## C19H16FeOS in #1
r2SCAN+rVV10 results
H–C nearest-neighbor distance: 1.08 Å
C–O nearest-neighbor distance: 1.35 Å
closest C–C contact distance: 1.37 Å
C–S nearest-neighbor distance: 1.72 Å
Fe–C nearest-neighbor distance: 2.02 Å

## Mg2SnI6 in #12
HSE06 results
calculated energy gap: 3.08 eV

## La2CuInS5 in Pnma
r2SCAN results
n-type DOS effective mass: 1.4 m_e
effective density of states in the conduction band at room temperature: 3.9e+19 cm⁻³
energy separation between the two lowest conduction bands: 0.00 eV
hole effective mass mh*: 2.2 m_e
mh* (DOS): 2.4 m_e
hole effective density of states (Nv) at room temperature: 9.4e+19 cm⁻³

## La5RhTe4 in #139
r2SCAN+rVV10 results
zz component of the Rh electric-field-gradient tensor in its principal axis system: 24.8 ×10²¹ V/m²
Rh quadrupolar asymmetry parameter ηQ: 0.00

## SrLaSi4N7 in #186
r2SCAN results
average volume of strontium atoms by Bader partitioning: 18.2 Å3
average volume of lanthanum atoms by Bader partitioning: 17.3 Å3
average volume of silicon atoms by Bader partitioning: 3.6 Å3
average volume of nitrogen atoms by Bader partitioning: 16.4 Å3

## La7Ir5In6Ge3 in #174
r2SCAN results
plasma frequency ωp: 1.51 eV
√⟨v_F²⟩: 1.63 ×10⁵ m/s
ρ0 × λ: 38.1 ×10⁻¹⁶ Ω m²
plasma frequency along the direction where it is lowest: 1.28 eV
max. plasma freq.: 1.89 eV
product of resistivity and electron mean free path along the most favourable axis: 23.4 ×10⁻¹⁶ Ω m²

## Ba2Cu3S5 in #65, +3% biaxial strain in the (001) plane
PET-MAD-S 1.6 (machine-learned potential) results
min. optical phonon freq. at Γ (imag. as negative): 38.98 cm^-1

## Al4GeS4 in #205, neutral vacant aluminum site, site 8c at 0.22 0.22 0.22, Al-rich
r2SCAN results
E_f: 4.07 eV

## Ti3TaC2N2 in R-3m, +2.25% biaxial strain in the (10-10) plane, other dimensions held
PBEsol results
average distance from each atom to its closest neighbor: 2.152 Å
shortest center-to-vertex distance in the Ta coordination polyhedron: 2.206 Å
maximum distance from Ta to its first-shell neighbors: 2.223 Å

## PbCd3(CO3)4 in #155
r2SCAN results
n-type DOS effective mass: 4.2 m_e
effective density of states in the conduction band at room temperature: 2.1e+20 cm⁻³
energy separation between the two lowest conduction bands: 0.76 eV
hole effective mass mh*: 2.2 m_e
mh* (DOS): 2.3 m_e
hole effective density of states (Nv) at room temperature: 8.5e+19 cm⁻³

## LaRu in #62
r2SCAN results
lightness in the CIE L*a*b* color space: 79
CIELAB a*: 1
b*: -1
colour coordinate C* (CIELAB): 1

## WO2Br2 in #9
r2SCAN+rVV10 results
monolayer EA: 5.71 eV
single-layer thickness (outermost atoms, center to center): 4.87 Å
lattice strain on going from bulk to free-standing monolayer: 0.0 %
layer-to-layer distance in the crystal: 7.59 Å
d_min (interlayer, atom to atom): 3.80 Å

## Sr2RhIr3Ga4 in #115
r2SCAN results
zz component of the Sr electric-field-gradient tensor in its principal axis system: 0.56 ×10²¹ V/m²
Sr quadrupolar asymmetry parameter ηQ: 0.82
magnitude of CQ(Sr): 4.12 MHz
highest ν_NQR(Sr): 0.648 MHz
zz component of the Rh electric-field-gradient tensor in its principal axis system: 8.21 ×10²¹ V/m²
Rh quadrupolar asymmetry parameter ηQ: 0.00

## Pd5Cu2Au in #71
r2SCAN results
ρ × λ (worst axis): 15.1 ×10⁻¹⁶ Ω m²

## C7H5Br2NO2 in #2, at 4.5 GPa
B3LYP results
calculated energy gap: 3.90 eV

## LaPd3 in #194
LDA results
mean density of states in a window of roughly ±0.4 eV centred on EF: 0.438 states/eV per atom

## K2(NO2)(NO3) in #1
r2SCAN+rVV10 results
total magnetic moment per atom: 0.00 μ_B/atom

## NaMg2MnBr8 in #10
r2SCAN+U+rVV10 results
E(VB) − E(VB−1) in the spin channel of the valence-band maximum: 0.02 eV

## La2IrGe2 in C2/m
r2SCAN results
5d-projected local density of states at the Fermi level per eV per lanthanum atom: 0.70
4f-projected local density of states at the Fermi level per eV per lanthanum atom: 0.080
5d-projected local density of states at the Fermi level per eV per iridium atom: 0.55
4s-projected local density of states at the Fermi level per eV per germanium atom: 0.021
4p-projected local density of states at the Fermi level per eV per germanium atom: 0.42

## Fm-3m Ag(111) on P-6m2 TaN(11-20), fit 2
r2SCAN+rVV10 results
interface separation energy: 2.35 J/m^2
shortest nearest-neighbor distance across the interface: 2.85 Å
contact potential: -0.227 eV

## BaAg2S2 in P-3m1
r2SCAN+SOC results
intrinsic electrical conductivity divided by the relaxation time at 900 K: 0.0016 ×10¹⁸ per Ω m s

## HgZnTe2 in P-4m2, -3% biaxial strain in the (001) plane
GW (G0W0@r2SCAN) results
calculated energy gap: 0.79 eV

## Ba2InO3F in #129
r2SCAN results
static εr: 20.2

## LaWBO6 in #4
r2SCAN results
remark: signs depend on the cell's orientation
second-order non-linear optical coefficient d16: 1.33 pm/V
second-order non-linear optical coefficient d23: 0.70 pm/V
second-order non-linear optical coefficient d14: -0.40 pm/V
second-order non-linear optical coefficient d22: -0.22 pm/V